DFT results

Compound; Symmetry; Case; Theory; Result
Sr2Ir3Au; R-3m; -; vdW-DF-cx; density of states within about 0.2 eV of the Fermi level 0.951 states/eV per atom
Sc4CoCu2Ga; R-3m; (10-10)-plane biaxial strain: -2.4%; SG4; density of states within about 0.2 eV of the Fermi level 0.634 states/eV per atom
B8 aluminum arsenide; -; +2% (0001) biaxial strain, out-of-plane dimension fixed; mBEEF; "density of states within about 0.2 eV of the Fermi level 0.126 states/eV per atom; energy relative to the unstrained cell 9.683 meV/atom; mean in-plane stress, positive in tension 4.304 GPa"
MoZn; I4/mmm; -; HSE06; density of states within about 0.2 eV of the Fermi level 0.250 states/eV per atom
Hf4Mo3; R-3m; -; AM05; density of states within about 0.2 eV of the Fermi level 1.301 states/eV per atom
Hf3WC4; C2/m; (010) surface, 8.0 Å film; r²SCAN+SOC; density of states within about 0.2 eV of the Fermi level 0.306 states/eV per atom
Hf2NbC2N; I4mm; on the lattice of Hf2ZrC2N; PBEsol; "density of states within about 0.2 eV of the Fermi level 0.306 states/eV per atom; Drude plasma energy (mean over directions) 5.652 eV; Drude plasma energy (in the basal plane) 6.285 eV; Drude plasma energy (along c) 4.101 eV; resistivity times mean free path, ρλ (mean over directions) 11.06 10⁻¹⁶ Ω m²; resistivity times mean free path, ρλ (in the basal plane) 9.337 10⁻¹⁶ Ω m²"
HgSn2Se2Te; P3m1; same cell size and shape as PbSn2Se2Te; PBEsol; density of states within about 0.2 eV of the Fermi level 0.303 states/eV per atom
L12 yttrium trialuminide; -; -; r2SCAN; "density of states within about 0.2 eV of the Fermi level 0.277 states/eV per atom; mean Fermi velocity 8.927 10⁵ m/s"
SrAu2InSn; Imm2; -; HSE03; density of states within about 0.2 eV of the Fermi level 0.424 states/eV per atom
GeSiC; P3m1; -1% uniaxial strain along [0001]; PBEsol; "density of states within about 0.2 eV of the Fermi level 0.200 states/eV per atom; energy relative to the unstrained cell 0.963 meV/atom; uniaxial stress, positive in tension -2.221 GPa"
In3P2As; P-3m1; uniaxial strain ε = +1% along [0001]; optB88-vdW; density of states within about 0.2 eV of the Fermi level 0.518 states/eV per atom
Pt4Pd3In; I4/mmm; -; r2SCAN; density of states within about 0.2 eV of the Fermi level 1.190 states/eV per atom
PdAgZnIn; F-43m; -; HSE12; "density of states within about 0.2 eV of the Fermi level 0.228 states/eV per atom; mean Fermi velocity 15.30 10⁵ m/s; shear modulus (Hill average) 27.11 GPa; Young's modulus (Hill average) 75.28 GPa; elastic constant C11 125.3 GPa; elastic constant C12 106.2 GPa"
RuNi2Zn3; P4/mmm; -; HISS; density of states within about 0.2 eV of the Fermi level 0.464 states/eV per atom
Ti4CoPd; Cmmm; -; LAK; density of states within about 0.2 eV of the Fermi level 0.664 states/eV per atom